First-principles data

Task: estimate the optB86b-vdW result for MnGaO3 (No. 194).
Answer: unit cell volume 105.3 Å³ and number of formula units Z 2

Task: estimate the PET-OMat-S (machine-learned potential) result for RuNi2Al6 (P-3m1).
Answer: unit cell volume 142.0 Å³ and number of atoms in the cell 9

Task: estimate the r2SCAN result for NbPdSi (No. 62).
Answer: unit cell volume (12 atoms) 180.7 Å³

Task: estimate the PET-MAD-S 1.6 (machine-learned potential) result for YGaAlN3 (No. 186).
Answer: unit cell volume (12 atoms) 158.3 Å³

Task: estimate the r2SCAN0 result for Ba2MgF6 (No. 139).
Answer: unit cell volume 263.0 Å³ and number of formula units Z 2

Task: estimate the r2SCAN result for TiRhP (F-43m).
Answer: unit cell volume 188.0 Å³ and number of formula units Z 4

Task: estimate the r2SCAN result for Mo9Ge (C2/m).
Answer: unit cell volume (20 atoms) 309.6 Å³ and volume per atom 15.48 Å³

Task: estimate the r2SCAN result for K4CdAs2 (R-3m).
Answer: unit cell volume (hexagonal axes, Z = 3) 807.2 Å³

Task: estimate the SevenNet-0 (machine-learned potential) result for BaSbH (No. 1).
Answer: unit cell volume (Z = 2) 177.4 Å³

Q: What does r2SCAN give for Y2Co2Ga (No. 71)?
A: The unit cell volume is 188.5 Å³ and the number of formula units Z is 2.

Task: estimate the r2SCAN+rVV10 result for K2PtCl4 (P4/mmm).
Answer: unit cell volume 195.7 Å³, number of formula units Z 1 and volume per atom 27.95 Å³

Q: What does PET-MAD-S 1.6 (machine-learned potential) give for In2Ga2PSb3 (No. 156)?
A: The unit cell volume (8 atoms) is 237.8 Å³.

Task: estimate the HSE06 result for MgCu2InGaS5 (No. 8).
Answer: unit cell volume 414.1 Å³ and number of formula units Z 2

Task: estimate the r2SCAN result for Hf2GeAs3 (P-4m2).
Answer: unit cell volume (6 atoms) 111.5 Å³ and volume per atom 18.59 Å³

Task: estimate the HISS result for Pd5In (No. 189).
Answer: unit cell volume (Z = 1) 93.65 Å³

Task: estimate the r2SCAN result for SrPbWO6 (No. 149).
Answer: unit cell volume 136.5 Å³ and number of atoms in the cell 9

Q: What does r2SCAN give for Ti3Ir2Pt (P4/mmm)?
A: The unit cell volume is 90.31 Å³ and the number of atoms in the cell is 6.

Task: estimate the r2SCAN result for CoGaAl (No. 216).
Answer: unit cell volume (Z = 4) 175.7 Å³

Q: What does r2SCAN give for Ti3NbP3 (No. 221)?
A: The unit cell volume (Z = 1) is 120.2 Å³.

Q: What does PBEsol give for K2LiHgF6 (No. 225)?
A: The unit cell volume (Z = 4) is 578.1 Å³ and the volume per atom is 14.45 Å³.

Q: What does optB88-vdW give for ZrSnN2Cl2 (No. 12)?
A: The unit cell volume (Z = 4) is 434.7 Å³.

Task: estimate the PET-MAD-S 1.6 (machine-learned potential) result for RbCa2O6At (No. 148).
Answer: unit cell volume (hexagonal axes, Z = 3) 509.9 Å³ and volume per atom 17.00 Å³

Task: estimate the r2SCAN result for CaIrPtGe2 (No. 119).
Answer: unit cell volume 180.8 Å³, number of formula units Z 2 and volume per atom 18.08 Å³

Task: estimate the HSE06 result for CoPd2AuIn2 (No. 115).
Answer: unit cell volume 106.3 Å³ and number of formula units Z 1